Computed values

crystal  symmetry  case  theory  remark  result
Zr2Ni2Bi  P4/mbm  -  r2SCAN  -  Re(ε) at 633 nm 4.1; ε″(633 nm) 25
MnFe5Al4  P4/mmm  -  MACE-MPA-0 (machine-learned potential)  -  C44 139.9 GPa; ν (Hill average) 0.243; polycrystalline longitudinal sound velocity 6.404 km s⁻¹; S-wave velocity of the polycrystalline material 3.730 km s⁻¹; θD from the mean sound velocity 545.3 K
ZnRh₂Zr₃  P4/mmm  -  r2SCAN  -  V/N 17.9 Å^3/atom
MoNp₂LiO₈  Cmmm  -  HSE06  -  calculated minimum direct band gap 1.16 eV
Ti3VFe4  P4/mmm  -  r2SCAN  -  formation energy from the elements -0.18 eV per atom
Te₂As₂S  R-3m  at 4 GPa  rev-vdW-DF2  -  lowest optical phonon frequency at Γ (imaginary shown as negative) 58.36 cm-1; average κL at room temperature 3.083 W m⁻¹ K⁻¹; lattice contribution to the thermal conductivity normal to the c axis at room temperature 3.673 W m⁻¹ K⁻¹; c-axis phonon thermal conductivity κph at room temperature 1.904 W m⁻¹ K⁻¹; directionally averaged lattice thermal conductivity at room temperature without isotope scattering 3.103 W m⁻¹ K⁻¹
SnAgY  P-6m2  -  rSCAN  doubtful: it includes the strain energy of another functional's geometry  formation energy from the elements -0.61 eV per atom
NdNaS₂  R-3m  at 600 K  r2SCAN  -  κ_lat (a axis) 1.9 W m⁻¹ K⁻¹; lattice thermal conductivity κl in the b direction 1.9 W m⁻¹ K⁻¹; lattice part of the thermal conductivity along c 0.87 W m⁻¹ K⁻¹
Pt₉Mg₂Sb  P4/mmm  -  r2SCAN  -  DOS(EF) (with SOC) 0.64 per eV per atom
SnZn₂GeN₄  I-4  -1% uniaxial strain along [001]  r2SCAN  without LO-TO splitting  highest phonon wavenumber at q = 0 (without LO–TO splitting) 721 cm-1
P31c Si₃N₄(10-10) with a Fm-3m Ca(110) overlayer  -  -  r²SCAN+rVV10  this method failed a lab check: work of separation  work of separation 3.21 J m⁻²
Cu2Ag2Zn  I4/mmm  on the lattice of Pd2Ag2Zn  PBEsol  -  lowest optical phonon frequency at Γ (imaginary shown as negative) 73.91 cm-1
C12H10CrO3S  P21  -  r²SCAN+rVV10  -  a-axis electron effective mass 4.5 m_e; electron effective mass along b 12 m_e
Ta5Cr  C2/m  -  r2SCAN  -  Cr-site Vzz -0.90 ×10²¹ V/m²; asymmetry parameter η of the Cr EFG tensor 0.80; absolute value of eQV_zz/h at the chromium nucleus 3.28 MHz; max. NQR freq. (Cr) 1.81 MHz
SnPtRh₆  C2/m  -  r2SCAN  -  average Bader charge of Rh -0.09 e; average Bader charge of Pt -0.32 e; average Bader charge of Sn 0.88 e
Sc₂Te₃  Immm  at 300 K  r²SCAN+rVV10  -  median mean free path of heat-carrying phonons 28 nm; median velocity of the phonons responsible for heat conduction 2.0 km s⁻¹; median heat-carrier lifetime 17 ps
Ni₄Fe₃Mn  I4/mmm  -  PBEsol  -  intrinsic (phonon-limited) resistivity along the easy transport direction at room temperature 11.08 μΩ cm; mean spin polarisation of the phonon-limited current 13 %; magnitude of the mean phonon-limited current spin polarization 13 %; max. current spin polarization P_max over all directions (e–ph scattering only) 20 %
CuPt₄Mo  C2/m  -  r2SCAN  -  N(EF) 0.67 per eV per atom
Ni₁₉Y₃B₁₀O  Cm  no spin  r2SCAN  -  formation energy from the elements -0.47 eV per atom
NbCrAl  Amm2  -  PBEsol+DMFT at 600 K with a fixed double counting, paramagnetic  -  paramagnetic DMFT band gap 0.0 eV; DMFT mass enhancement 1.60; Sommerfeld coefficient γ per formula unit from DMFT 8.4 mJ/(mol K²); highest DMFT-calculated instantaneous local moment along the quantization axis 2.61 Bohr magnetons; maximum persistent local moment μ_loc (one Cartesian component, paramagnetic DMFT) 1.70 Bohr magnetons
zincblende BN  F-43m  diffusion of interstitial vanadium, doubly positive, unpaired electrons: 3  r2SCAN  If the spin changes on the way, to 1 unpaired electrons, the barrier in r2SCAN could be as low as 1.42 eV; If the spin changes on the way, to 1 unpaired electrons, the barrier in HSE06 could be as low as 1.44 eV  3D migration energy barrier Em 2.17 eV
Zn₄FeSc  F-43m  -  r2SCAN  -  Sc-site Vzz 0.57 ×10²¹ V/m²; asymmetry parameter η of the Sc EFG tensor 0.00; absolute value of eQV_zz/h at the scandium nucleus 3.04 MHz; max. NQR freq. (Sc) 0.652 MHz; Fe-site Vzz 3.39 ×10²¹ V/m²; asymmetry parameter η of the Fe EFG tensor 0.00
InIrY₃  Fmmm  -  r2SCAN  -  In-site Vzz -1.28 ×10²¹ V/m²; asymmetry parameter η of the In EFG tensor 0.92; absolute value of eQV_zz/h at the indium nucleus 23.9 MHz; max. NQR freq. (In) 3.70 MHz
HfNiGe  F-43m  (111) surface, no spin  r²SCAN+rVV10  -  surface formation energy 2.40 J m⁻²
FeCuLa₂O₆  R-3  -  r²SCAN+U  -  μ_Cu -0.87 Bohr magnetons; μ_Fe 3.75 Bohr magnetons; μ_O -0.04 Bohr magnetons
Pb on an InP(110) substrate  -  -  r²SCAN with HSE06 band edges  this method failed a lab check: a barrier's change between two contacts on one III–V crystal; this method failed a lab check: a barrier's change between two nitrides or other such compounds on Si or Ge  Ec − EF at the interface 0.54 eV; EF − Ev at the interface 0.80 eV
Ba3Ga4O9  P-1  -  r2SCAN  -  me* 0.39 m_e
ZrIn₃Sc₃Se₈  R-3m  -  r²SCAN+rVV10  -  nearest-neighbour Sc–Se distance 2.70 Å; nearest-neighbour Zr–Se distance 2.71 Å; nearest-neighbour In–Se distance 3.16 Å
SrAuInGa2  Imm2  -  r2SCAN  -  ρλ figure of merit along the worst transport axis 16.4 ×10⁻¹⁶ Ω m²
Mo₃TaTi  Fmm2  -  CHGNet 0.3.0 (machine-learned potential)  -  V/N 16.4 Å^3/atom
TcTiCa₂O₆  P2₁/c  -  HSE06  -  calculated band gap 2.09 eV
thiospinel Ti₂CuS₄  -  -  r2SCAN  -  B0 100 GPa